Computed values

| Formula | Symmetry | Functional | Density [g/cm3] | ΔE vs. competing phases [meV atom⁻¹] | Crystal binding energy relative to isolated atoms [eV atom⁻¹] |
|---|---|---|---|---|---|
| Mg2P2Se6 | R-3 | r2SCAN+rVV10 | 4.07 | -92 | 3.42 |